r2SCAN gives the Hᵢ-F_O complex in monoclinic HfO₂ a pairing energy for (F_O-Hᵢ)²⁺ formed from F_O⁺ + Hᵢ⁺ (positive if bound) of -0.13 eV, a pairing energy for (F_O-Hᵢ)⁰ formed from F_O⁺ + Hᵢ⁻ (positive if bound) of 0.44 eV and a pairing energy for (F_O-Hᵢ)²⁻ formed from F_O⁻ + Hᵢ⁻ (positive if bound) of 0.47 eV.